Computed values

Crystal & Method & Remark & Result \\
\hline
crystalline Pd on amorphous Al2O3 with 7 O/nm² between them & r2SCAN meta-GGA & a learned potential made the glass; this method failed its lab check & effective work function 6.782 eV \\
largely disordered MgZr on amorphous HfO2 with 4.5 O/nm² between them & r2SCAN meta-GGA & a learned potential made the glass; this method failed its lab check & effective work function 3.365 eV \\
HfO2 with a crystalline CuZn overlayer, interfacial oxygen 7 nm⁻² & r2SCAN meta-GGA & a learned potential made the glass; this method failed its lab check & effective work function 4.841 eV \\
ZrO2 with a crystalline Nb3MoN4 overlayer & r2SCAN meta-GGA & a learned potential made the glass; this method failed its lab check & effective work function 3.671 eV \\
crystalline Ti3AlN4 on amorphous Al2O3 with 4.5 O/nm² between them & r2SCAN meta-GGA & a learned potential made the glass; this method failed its lab check & effective work function 5.180 eV \\
SiO2 with a Bi overlayer & r2SCAN meta-GGA & a learned potential made the glass & effective work function 4.07 eV; work function of the parted electrode 4.06 eV; unrelaxed work of separation 0.052 J/m² \\
ZrO2 with a crystalline W3TaN4 overlayer, interfacial oxygen 4.5 nm⁻² & r2SCAN meta-GGA & a learned potential made the glass; this method failed its lab check & effective work function 4.677 eV \\
ZrO2 with a Sn3Al overlayer & r2SCAN meta-GGA & a learned potential made the glass; this method failed a lab check: effective work function on HfO₂ & effective work function 3.777 eV \\
HfO2 with a largely disordered HfV overlayer, interfacial oxygen 4.5 nm⁻² & r2SCAN meta-GGA & a learned potential made the glass; this method failed its lab check & effective work function 3.630 eV \\
ZrO2 with a MnTi overlayer & r2SCAN meta-GGA & a learned potential made the glass; this method failed a lab check: effective work function on HfO₂ & effective work function 3.79 eV \\
ZrO2 with a Hf3Be overlayer & r2SCAN meta-GGA & a learned potential made the glass; this method failed a lab check: effective work function on HfO₂ & effective work function 3.68 eV \\
crystalline Ag3Pt on amorphous ZrO2 with 4.5 O/nm² between them & r2SCAN meta-GGA & a learned potential made the glass; this method failed its lab check & effective work function 5.859 eV \\